## Cu2SiO3 (Imm2)
r2SCAN results
Δa/a_0 in percent at a ΔV/V_0 of 1%: 0.14
percentage b-axis strain at 1% volumetric strain: 0.04
per cent change in c-axis length for a unit-cell volume change of 1 per cent: 0.82